When the (11-20) surface of HgGa4Sb4Te (R3m) is calculated with r2SCAN meta-GGA, the adsorption energy of whole H2S in r2SCAN is -0.63 eV.
We ran r2SCAN meta-GGA on the (110) surface plane of Sr₃Pd₄In₄ (I4̄3m) and found that its adsorption energy of whole H2S in r2SCAN is -0.55 eV.